LiSc<sub>16</sub>Co<sub>24</sub>Ir<sub>7</sub> (space group C2/m, #12)
functional: r²SCAN
ρ: 8.39 g/cm3
energy above the lowest-energy combination of other phases: 44 meV per atom
cohesive energy per atom: 5.22 eV/atom
density of states at the Fermi level: 0.54 per eV per atom

Lu<sub>3</sub>ScO<sub>6</sub> (space group R-3, #148), Zr-on-Sc substitution (Zr<sub>Sc</sub>), Wyckoff position 3b at (0, 0, 0.5), most favourable chemical potential limit for the defect
functional: r2SCAN with HSE06 band edges
remark: further charges may be stable
defect formation energy of the +1 charge state for E<sub>F</sub> at the valence band edge: -4.26 eV
defect formation energy of the 0 charge state for E<sub>F</sub> at the valence band edge: 0.87 eV
defect formation energy of the -1 charge state for E<sub>F</sub> at the valence band edge: 6.21 eV
defect formation energy of the -2 charge state for E<sub>F</sub> at the valence band edge: 12.13 eV
defect formation energy of the -3 charge state for E<sub>F</sub> at the valence band edge: 18.03 eV